Computed values

[PBE] bct Sn (space group I4/mmm, no. 139): ρλ figure of merit for basal-plane transport = 6.066 10⁻¹⁶ Ω m², ρ0 × λ (∥ c) = 6.775 10⁻¹⁶ Ω m²